- VRh3 [P63/mmc]: r2SCAN unit cell volume (Z = 2) 107.3 Å³, volume per atom 13.41 Å³
- Heusler TaCo2Al: MACE-MPA-0 (machine-learned potential) unit cell volume (Z = 4) 206.5 Å³
- KEuHfCrO6 [F-43m, cubic]: PET-OMat-S (machine-learned potential) unit-cell volume (40 atoms) 505.6 Å³
- W5Ag2 [C2/m, monoclinic]: PET-OMAD-S (machine-learned potential) volume of the conventional unit cell 222.9 Å³, number of formula units Z 2